Simulation summary

Formula, Symmetry, System, Theory, Result
Fe7Ca2O11, "C2/m, No. 12", -, r2SCAN+U, average Bader volume of Ca 10.9 Å^3; average Bader volume of Fe 8.3 Å^3; average Bader volume of O 12.1 Å^3
CaLi2Br4, "C2/m, No. 12", "(110) face, t_film = 8.1 Å", DFT-HSE06, surface IP 7.82 eV
NiCoCr2Ta2, "Amm2, No. 38", -, DFT-r2SCAN, modulus of the nickel nuclear quadrupole coupling e²Qq/h 4.48 MHz; highest-frequency Ni NQR line 2.32 MHz
ThRuAsN, P4/nmm, -, DFT-r2SCAN, volume per atom 18.0 Å3/atom